Calculated properties

Within r2SCAN meta-GGA, Sc4NiAu3Pb4 [I-42m] is found to have a unit cell volume (Z = 2) of 546.7 Å³.

Within r2SCAN meta-GGA, Ca4MgSi2N6 [Fddd] is found to have a unit cell volume of 1402 Å³ and a number of formula units Z of 8.

Mn2FeSn [F-43m] was studied in HSE06 hybrid DFT, where its unit cell volume equals 273.0 Å³ and its number of formula units Z equals 4.

Within GGA-PBEsol, ilmenite-type LiNbO3 [R-3] is found to have a unit cell volume (hexagonal axes) of 330.6 Å³ and a number of atoms in the cell of 30.

Within r2SCAN+rVV10, CsCu2I3 [F-43m] is found to have a unit cell volume of 1756 Å³ and a number of atoms in the cell of 48.

SrPbTc2O6 [R32] was studied in r2SCAN meta-GGA, where its unit cell volume (hexagonal axes, 30 atoms) equals 375.0 Å³ and its volume per atom equals 12.50 Å³.

Within r2SCAN meta-GGA, CaPdSi3 [I4mm] is found to have a unit cell volume of 175.9 Å³ and a number of atoms in the cell of 10.

LiPdMnF6 [P42nm] was studied in PBE+U, where its unit cell volume equals 225.5 Å³ and its number of formula units Z equals 2.

Within HISS+SOC, Ta2Au [P4/nmm] is found to have a unit cell volume of 105.2 Å³ and a number of atoms in the cell of 6.

Within r2SCAN+U, Cs2CoVF6 [Pmma] is found to have a unit cell volume of 364.4 Å³ and a number of atoms in the cell of 20.

Within PET-OMat-S (machine-learned potential), Mn2Ru3Zn [P-3m1] is found to have a unit cell volume of 160.1 Å³, a number of formula units Z of 2 and a volume per atom of 13.34 Å³.

rock-salt RbF [Fm-3m] was studied in GGA-PBEsol, where its unit cell volume (Z = 4) equals 176.5 Å³.

Si2GeO6 [C222] was studied in GGA-PBEsol, where its unit cell volume (Z = 2) equals 267.6 Å³.

Within DFT-LDA, β-BaHfP2O8 is found to have a unit cell volume (12 atoms) of 173.3 Å³.

Within GGA-PBEsol, HfTiNi2W2 [Imm2] is found to have a unit cell volume of 181.1 Å³ and a number of formula units Z of 2.

Within HSE06 hybrid DFT, Hf3NbCN3 [Amm2] is found to have a unit cell volume (16 atoms) of 184.6 Å³ and a volume per atom of 11.54 Å³.

Within r2SCAN+rVV10, BeGa2Te2 [Cm] is found to have a unit cell volume (Z = 32) of 4029 Å³ and a volume per atom of 25.18 Å³.

BeCdGe2As4 [I-4] was studied in HSE06 hybrid DFT, where its unit cell volume (16 atoms) equals 358.7 Å³.

Within PET-MAD-S 1.6 (machine-learned potential), Cd3Zn2STe4 [Cm] is found to have a unit cell volume of 605.3 Å³ and a number of formula units Z of 2.

Ta4Pd5Pt [Cmmm] was studied in rev-vdW-DF2, where its unit cell volume (Z = 2) equals 319.9 Å³.

Ga4SnSb2Te [I-42m] was studied in PBEsol0+SOC, where its unit cell volume equals 455.2 Å³ and its number of atoms in the cell equals 16.

WSi2C3 [Imm2] was studied in r2SCAN meta-GGA, where its unit cell volume equals 134.5 Å³ and its number of atoms in the cell equals 12.

Within GGA-PBE, MnW2O7 [R-3] is found to have a unit cell volume (hexagonal axes) of 652.8 Å³ and a number of formula units Z of 3.

Within GGA-PBE, L12 Pd3Au [Pm-3m] is found to have a unit cell volume (Z = 1) of 63.86 Å³ and a volume per atom of 15.97 Å³.